Simulation summary

compound & space group & theory & Ge 4p orbital occupancy per atom & Ge 4p-band center vs. VBM (occupied states) [eV] & O 2p orbital occupancy per atom & O 2p-band center vs. VBM (occupied states) [eV] \\
\hline
MnCrGeO6 & P42nm & r2SCAN+U & 0.9 & -5.35 & 4.9 & -3.33 \\